[r²SCAN with spin–orbit coupling] YAg3Se3 [R-3] (remark: The undoped crystal's own electrons and holes change the coefficient by 10 μV/K or more up to 10¹⁸ per cm³ at 900 K, and the second set's often at heavier doping and lower temperature too. Those values hang on the gap, and on giving electrons and holes the same relaxation time. r2SCAN usually makes a gap too narrow. HSE06 gives these bands a gap of 1.49 eV): undoped conductivity over relaxation time (600 K) = 0.00018 ×10¹⁸ per Ω m s, undoped conductivity over relaxation time (900 K) = 0.010 ×10¹⁸ per Ω m s